DFT results

tetragonal LaNi4Cu8 (I4/mmm) / r2SCAN / elastic shear modulus 49.2 GPa / E 132 GPa / Poisson's ratio 0.35 / crystal density 8.76 g cm⁻³ / B 143 GPa / universal anisotropic index 0.98
monoclinic Ta5Mo2 (C2/m) / r2SCAN / elastic shear modulus 81.0 GPa / E 216 GPa / Poisson's ratio 0.34 / crystal density 15.1 g cm⁻³ / B 220 GPa / universal anisotropic index 0.23
ZrWAl6 (P4/mmm) / r2SCAN / elastic shear modulus 99.5 GPa / E 239 GPa / Poisson's ratio 0.20 / crystal density 5.67 g cm⁻³ / B 132 GPa / universal anisotropic index 0.61
tetragonal Pt2CuGa (P4/mmm) / r2SCAN / elastic shear modulus 78.0 GPa / E 208 GPa / Poisson's ratio 0.34 / crystal density 15.6 g cm⁻³ / B 212 GPa / universal anisotropic index 0.40
Rb4SrGd2ThO8 (C2/m) / r²SCAN+rVV10 / elastic shear modulus 44 GPa / E 111 GPa
glaserite-type Cs3NaMo2O8 / r2SCAN / elastic shear modulus 12.4 GPa / E 32.3 GPa / Poisson's ratio 0.30 / crystal density 4.30 g cm⁻³ / B 26.9 GPa / universal anisotropic index 1.6
monoclinic Ba8PtGa2 (C2/m) / r²SCAN+rVV10 / elastic shear modulus 5.8 GPa / E 14.9 GPa / Poisson's ratio 0.29 / crystal density 4.47 g cm⁻³ / B 11.8 GPa / universal anisotropic index 0.69
ScHf3N (Pmn21) / r2SCAN / elastic shear modulus 68 GPa / E 173 GPa
Bi2Nb3S6 (P63/mcm) / r2SCAN / elastic shear modulus 26.9 GPa / E 71.7 GPa / Poisson's ratio 0.34 / crystal density 5.87 g cm⁻³ / B 72.5 GPa / universal anisotropic index 5.9
La2GaSi (Amm2) / r2SCAN / elastic shear modulus 39.8 GPa / E 97.7 GPa / Poisson's ratio 0.23 / crystal density 5.76 g cm⁻³ / B 59.5 GPa / universal anisotropic index 0.31
Cu2B2SeS3 (C2) / r²SCAN+rVV10 / elastic shear modulus 65 GPa / E 164 GPa
cubic ScCo3C (Pm-3m) / r2SCAN / elastic shear modulus 92 GPa / E 236 GPa
orthorhombic Th3Al4 (Immm) / r2SCAN / elastic shear modulus 47 GPa / E 119 GPa
cubic CaIn7 (Fm-3m) / r²SCAN+rVV10 / elastic shear modulus 14 GPa / E 38 GPa
triclinic NiCr3P6Te2O24 (P1) / r²SCAN+U / elastic shear modulus 47.8 GPa / E 113 GPa / Poisson's ratio 0.18 / crystal density 3.84 g cm⁻³ / B 56.9 GPa / universal anisotropic index 0.69
orthorhombic Y4ZnTe3 (Cmmm) / r²SCAN+rVV10 / elastic shear modulus 33.8 GPa / E 85.8 GPa / Poisson's ratio 0.27 / crystal density 5.92 g cm⁻³ / B 61.9 GPa / universal anisotropic index 1.7
hexagonal LaNi6Si4 (P-6m2) / r2SCAN / elastic shear modulus 74.9 GPa / E 197 GPa / Poisson's ratio 0.31 / crystal density 7.01 g cm⁻³ / B 175 GPa / universal anisotropic index 0.06
Ca3N2 (C2/m) / r2SCAN / elastic shear modulus 35 GPa / E 91 GPa
W8Fe (I4/mmm) / r2SCAN / elastic shear modulus 145 GPa / E 373 GPa / Poisson's ratio 0.29 / crystal density 18.1 g cm⁻³ / B 296 GPa / universal anisotropic index 0.00
hexagonal Y3PtAl5 (P-62m) / r2SCAN / elastic shear modulus 67.6 GPa / E 163 GPa / Poisson's ratio 0.21 / crystal density 5.35 g cm⁻³ / B 92.1 GPa / universal anisotropic index 0.32
tetragonal ThW2Si2C (P4/mmm) / r2SCAN / elastic shear modulus 113 GPa / E 288 GPa
monoclinic SrGeS3 (C2/m) / r²SCAN+rVV10 / elastic shear modulus 20.5 GPa / E 52.8 GPa / Poisson's ratio 0.29 / crystal density 3.54 g cm⁻³ / B 39.3 GPa / universal anisotropic index 0.91
2H-YCuO2 / r2SCAN / elastic shear modulus 36.3 GPa / E 99.4 GPa / Poisson's ratio 0.37 / crystal density 5.00 g cm⁻³ / B 124 GPa / universal anisotropic index 3.5
hexagonal YPd2Ga3 (P6/mmm) / r2SCAN / elastic shear modulus 61.3 GPa / E 158 GPa / Poisson's ratio 0.29 / crystal density 8.19 g cm⁻³ / B 123 GPa / universal anisotropic index 0.06